DFT results

compound; space group; method; result
Be1 Cd3 S4; I-42m, no. 121; r²SCANh; "unit cell volume 351.4 Å³; number of formula units Z 2"
Co1 S4 Sc1 V1; C2, no. 5; r²SCAN+rVV10; unit cell volume (84 atoms) 1567 Å³
O8 Ti3 W1; Immm, no. 71; SevenNet-l3i5 (machine-learned potential); unit cell volume (Z = 2) 267.4 Å³
Cd1 P1 Sb1; C2, no. 5; DFT-PBEsol; unit cell volume (Z = 4) 309.5 Å³
Li3ZrV2Se6; C2/m; DFT (r2SCAN); "unit cell volume 467.5 Å³; number of atoms in the cell 24"
Pt2 Ru1; C2/m, no. 12; HSEsol; "unit cell volume (6 atoms) 85.09 Å³; volume per atom 14.18 Å³"
Ga7P6Sb; R3m; SevenNet-l3i5 (machine-learned potential); "unit cell volume (hexagonal axes) 923.4 Å³; number of atoms in the cell 42"
Ag7 Eu2 In8 Zn2; C2/m, no. 12; DFT (r2SCAN); unit cell volume (Z = 2) 810.2 Å³